At the DFT (r2SCAN) level, BaSnO3 in R-3c (remark: doubtful) shows a unit-cell volume (hexagonal axes, Z = 6) of 423.0 Å³.
According to r2SCAN+rVV10, Mg$_{2}$Tc(BF$_{4}$)$_{6}$ in P$\bar{1}$ has a volume of the conventional unit cell (Z = 1) of 375.2 Å³.
At the DFT (r2SCAN) level, MgZn$_{2}$P$_{2}$ in P$\bar{3}$m1 shows a unit-cell volume of 86.34 Å³ and a number of atoms in the cell of 5.
At the GFN1-xTB (tight binding) level, SnSiGe$_{2}$ in Pmm2 shows a conventional cell volume of 102.2 Å³ and a number of formula units Z of 1.
According to DFT (r2SCAN), Sc2AuIn in P4/mmm has a unit cell volume (Z = 1) of 83.80 Å³.
According to DFT (PBEsol), Li$_{2}$MgSnSe$_{4}$ in I$\bar{4}$ has a volume of the conventional unit cell of 406.4 Å³ and a number of formula units Z of 2.
At the PET-MAD-S 1.6 (machine-learned potential) level, CaRhAsF in P4/nmm shows a cell volume V (8 atoms) of 132.2 Å³.
At the DFT (PBEsol) level, CoAgBi$_{6}$ in R$\bar{3}$ shows a conventional cell volume (hexagonal axes) of 643.0 Å³ and a number of formula units Z of 3.
At the rVV10 level, cubic boron nitride shows a unit cell volume (Z = 4) of 48.16 Å³.
At the hybrid DFT (HSE06) level, Cd$_{2}$ScGe in P4/mmm shows a cell volume V (Z = 1) of 80.83 Å³ and a volume per atom of 20.21 Å³.
At the revPBE level, α-tin shows a unit cell volume (8 atoms) of 302.1 Å³ and a volume per atom of 37.76 Å³.
At the r2SCAN+D3(BJ) level, Nb2WS2Se4 in P3m1 shows a conventional cell volume (9 atoms) of 190.7 Å³.
At the PET-OMat-S (machine-learned potential) level, Ba2FeNbO6 in I4/mmm shows a unit cell volume of 277.4 Å³ and a number of formula units Z of 2.
According to DFT (PBEsol), UNi$_{2}$Si$_{2}$ in P4/nmm has a cell volume of 142.6 Å³ and a number of atoms in the cell of 10.
At the r2SCAN+rVV10 level, Na$_{5}$La$_{3}$O$_{7}$ in I$\bar{4}$m2 shows a volume of the conventional unit cell (Z = 2) of 481.5 Å³.
At the OFR2 level, ZrCoNiSi$_{2}$ in I$\bar{4}$m2 shows a unit cell volume (Z = 2) of 133.6 Å³.